Simulation summary

| compound | space group | method | remark | total magnetic moment [μB per formula unit] |
|---|---|---|---|---|
| La2FeAlO6 | P4/mmm | r²SCAN+rVV10 | another spin order may be lower | 2.31 |
| CoNi2 | C2/m | vdW-DF2 | - | 2.76 |
| Mn2O3 (manganese(III) oxide) | Pmma | DFT (r2SCAN) | - | 0.00 |
| W7Ni8Pd9 | Pmmm | DFT (r2SCAN) | - | 0.00 |